Computed values

Within a dielectric-dependent hybrid with spin–orbit coupling, β-Al0.25Ga1.75O3/β-Al1.25Ga0.75O3 on β-AlGaO3(−201) (remark: this method failed a lab check: barrier for holes) is found to have a valence-band edge of β-Al₀.₂₅Ga₁.₇₅O₃ above that of β-Al₁.₂₅Ga₀.₇₅O₃ of 0.284 eV.